Computed values

FeSi-type RuSi, substrate: GaN(0001) by r²SCAN => epitaxial strain on GaN(0001) (best simple match) 4.3 %, misfit strain for the best symmetry-preserving match to GaN(0001) 4.3 %, ε_misfit for the best simple lattice match to GaN(0001) without symmetry breaking 4.3 %, smallest commensurate supercell area on GaN(0001) with strain ≤ 2% 114 Å²